DFT (r2SCAN) run on AgInGa [F-43m] finished: ε_1 at 633 nm = -35, ε″(633 nm) = 29
DFT (r2SCAN) run on NdCuIn (10-10) surface [P-62m], Nd termination above Cu finished: surface energy γ = 1.2 J/m2
LAK run on InAl3N2P2 [P3m1], Si substituting for Al (site 2 of 3), 1 in 12 finished: N(E) within ~0.4 eV of E_F = 0.119 states/eV per atom
r²SCAN+U+rVV10 run on Sr3Fe2O5Br2 [I4/mmm] finished: in-plane (ab) hole effective mass = 0.69 m0
DFT (r2SCAN) run on Y16Se16F15 [Pm] finished: atomic volume = 22 A^3/atom
DFT (r2SCAN) run on Zr4GeC2Sb [P-6m2] finished: normalized first moment of the occupied C 2p projected density of states about E_F = -3.37 eV, n(Sb 5s) per atom summed over filled states = 1.6, normalized first moment of the occupied Sb 5s projected density of states about E_F = -10.04 eV, n(Sb 5p) per atom summed over filled states = 3.5, normalized first moment of the occupied Sb 5p projected density of states about E_F = -3.58 eV
r²SCAN+rVV10 run on c-boron nitride finished: magnetization M = 0.0 μ_B/atom
r²SCAN with HSE06 band edges run on ZnGa2SiAs4 [I-42m], promethium substituting for zinc, in the growth that favours it most finished: E_f(q = +1, E_F = E_VBM) = 1.93 eV, E_f(q = 0, E_F = E_VBM) = 3.55 eV, E_f(q = -1, E_F = E_VBM) = 5.38 eV, E_f(q = -2, E_F = E_VBM) = 7.07 eV, E_f(q = -3, E_F = E_VBM) = 9.12 eV
DFT (r2SCAN) run on YAu2Si2 [P4/nmm] finished: Au–Si nearest-neighbor distance = 2.41 Å, Y–Si nearest-neighbor distance = 3.16 Å
DFT (r2SCAN) run on RbK2HoV2O8 [P-3m1] (remark: 4f levels left out) finished: hull distance = 0.0 meV per atom, mass density = 4.01 g/cm^3
DFT (r2SCAN) run on CuPtO4 [I41md] finished: magnetization M = 0.2 μ_B/atom
DFT (r2SCAN) run on HfTaSi [I4/mmm] finished: ratio of absorption cross-section to particle volume for a small sphere suspended in water at wavelengths of 400 to 700 nm = 14 μm²/μm³, ratio of absorption cross-section to particle volume for a small sphere suspended in water at wavelengths of 700 to 1350 nm = 4.8 μm²/μm³
DFT (r2SCAN) run on NiSiP2 [P-4m2] finished: atomic volume = 17 A^3/atom
r²SCAN+rVV10 run on Fr3Br2Cl [P-3m1] finished: Fr–Cl nearest-neighbor distance = 3.55 Å, Fr–Br nearest-neighbor distance = 3.67 Å
DFT (r2SCAN) run on In3Sn4Bi [Pmn21] finished: In 5s PDOS at E_F (states/eV/In atom) = 0.13, In 5p PDOS at E_F (states/eV/In atom) = 0.29, Sn 5s PDOS at E_F (states/eV/Sn atom) = 0.071, Sn 5p PDOS at E_F (states/eV/Sn atom) = 0.42, Bi 6s PDOS at E_F (states/eV/Bi atom) = 0.036, Bi 6p PDOS at E_F (states/eV/Bi atom) = 0.35
optB88-vdW run on Pb3HgS4 [P4/mmm] (remark: doubtful: it includes the strain energy of another functional's geometry) finished: ΔH_f = -0.5 eV atom⁻¹
r²SCAN+rVV10 run on C10H12N4O [P2/c] finished: hull distance = 220 meV per atom, E_coh = 4.80 eV atom⁻¹, mass density = 1.40 g/cm^3
DFT (r2SCAN) run on PuGa [Immm] finished: Pu 6d PDOS at E_F (states/eV/Pu atom) = 0.33, Pu 5f PDOS at E_F (states/eV/Pu atom) = 1.85, Ga 4s PDOS at E_F (states/eV/Ga atom) = 0.019, Ga 4p PDOS at E_F (states/eV/Ga atom) = 0.24
DFT (r2SCAN) run on ScPd2Si2 [P4/nmm] finished: ε_1 at 633 nm = 1.7, ε″(633 nm) = 17
r²SCAN+rVV10 run on C12H20CuN12Na2O18 [P-1] finished: energy separation between the spin-up and spin-down valence band maxima = 0.83 eV, CBM offset between the two spin channels = 1.92 eV
DFT (r2SCAN) run on ScHfPSe [R3m] finished: DOS(E_F) = 0.20 per eV per atom
optPBE-vdW run on TiRuNiAl [F-43m] finished: lowest zone-center optical phonon frequency (negative if imaginary) = 186.6 cm⁻¹
DFT (r2SCAN) run on Ca2InGaS5 [Cmc21] finished: ΔH_f = -1.5 eV atom⁻¹
DFT (r2SCAN) run on Pd2Au3In2 [C2/m] finished: ratio of absorption cross-section to particle volume for a small sphere suspended in water at wavelengths of 400 to 700 nm = 23 μm²/μm³, ratio of absorption cross-section to particle volume for a small sphere suspended in water at wavelengths of 700 to 1350 nm = 3.7 μm²/μm³